First-principles data

rhombohedral Sr8O7(O2) (R-3m, #166) by r2SCAN meta-GGA → net magnetic moment 0.00 μB/formula unit
LiAg3In (P21/m) by r2SCAN meta-GGA → net magnetic moment 0.00 μB/formula unit
Ca3O2 (Fddd) by r2SCAN meta-GGA → net magnetic moment 0.00 μB/formula unit
cubic RbBeF3 (Pm-3m, #221) by r2SCAN0 → net magnetic moment 0.00 μB/formula unit
orthorhombic MoTcRh2 (Pmm2, #25) by r2SCAN meta-GGA → net magnetic moment 0.00 μB/formula unit
rhombohedral Ti6VZn3Al18 (R-3, #148) by r2SCAN meta-GGA (remark: the magnetic order is undecided) → net magnetic moment 1.57 μB/formula unit
orthorhombic Ti2Ta2CoAl7 (Imm2, #44) by MS0 (remark: another spin order may be lower) → net magnetic moment 1.40 μB/formula unit
tetragonal Th2Zn (I4/mcm, #140) by r2SCAN meta-GGA → net magnetic moment 0.00 μB/formula unit
Sr6Ca2YO9 (P-3m1) by r2SCAN+rVV10 → net magnetic moment 0.00 μB/formula unit
monoclinic OsAlO4 (P21/c, #14) by rev-vdW-DF2 (remark: other calculations of this phase find no net moment) → net magnetic moment 0.62 μB/formula unit
rhombohedral Ti3Os2C2 (R-3m, #166) by r2SCAN meta-GGA → net magnetic moment 0.00 μB/formula unit
hexagonal SrHgCdF6 (P-6, #174) by r2SCAN+rVV10 → net magnetic moment 0.00 μB/formula unit
rhombohedral TlAgMnSnI6 (R3, #146) by HSE06 hybrid DFT (remark: another spin order may be lower) → net magnetic moment 5.0 μB/formula unit
tetragonal Pd6InPo2 (I4mm, #107) by r2SCAN meta-GGA → net magnetic moment 0.00 μB/formula unit
hexagonal CoPt2 (P63/mmc, #194) by r2SCAN meta-GGA → net magnetic moment 0.00 μB/formula unit
orthorhombic LiPd5Bi2 (Pmma, #51) by r2SCAN meta-GGA → net magnetic moment 0.00 μB/formula unit